Calculated properties

[r²SCAN+rVV10] Zr2Si3Te [#63]: calculated VBM–CBM gap = 0.00 eV
[DD-RSH-CAM] ZnCd3SeTe3 [Pmm2]: calculated VBM–CBM gap = 1.77 eV
[HSE06] Zr4GeTe5 [#12]: calculated VBM–CBM gap = 0.00 eV
[HSE06] ordered Sn0.5Ge0.5S [#25]: calculated VBM–CBM gap = 0.00 eV
[HSE06] Nb2O2F3 [#15]: calculated VBM–CBM gap = 1.02 eV
[r2SCAN] Li4Rh4PbSi3 [I4mm]: calculated VBM–CBM gap = 0.00 eV
[HSE06] Bi2Si2O7 [#12]: calculated VBM–CBM gap = 3.48 eV
[PBEsol+D3] ordered Sn1.5Si1.5Pb [#156], under an applied pressure of 3 GPa: calculated VBM–CBM gap = 0.00 eV
[HISS+SOC] Cd2Si2PSb3 [#5]: calculated VBM–CBM gap = 1.30 eV
[DD-r²SCANH with spin-orbit coupling] TaCuK2Se4 [#70]: calculated VBM–CBM gap = 3.50 eV
[r²SCAN+SOC] W2Ti [#139]: calculated VBM–CBM gap = 0.00 eV
[r2SCAN] PuLiCs2F6 [#225]: calculated VBM–CBM gap = 1.42 eV